DFT results

r²SCAN gives Na2PaMoO6 (C2/m) a separation of the two highest valence bands in the VBM spin channel of 2.09 eV.
r2SCAN+U gives VLa2BaO5 (Immm) a separation of the two highest valence bands in the VBM spin channel of 0.17 eV.
r2SCAN+U gives VScAc2O6 (P21/c) a separation of the two highest valence bands in the VBM spin channel of 0.01 eV.
r²SCAN gives Ag2Gd2SeS3 (Cm) a separation of the two highest valence bands in the VBM spin channel of 0.44 eV.
r²SCAN gives Sr4CaCr2O6S2 (P-4m2) a separation of the two highest valence bands in the VBM spin channel of 0.00 eV.
r²SCAN predicts that MgP3O9 (Cc) has a separation of the two highest valence bands in the VBM spin channel of 0.00 eV and a separation of the valence-band edges of the two spin channels of 0.11 eV.
r2SCAN+U predicts that FeSb4O12 (P1) has a separation of the two highest valence bands in the VBM spin channel of 0.02 eV.
r2SCAN+rVV10 gives NpZnBr6 (P-31m) a separation of the two highest valence bands in the VBM spin channel of 0.04 eV.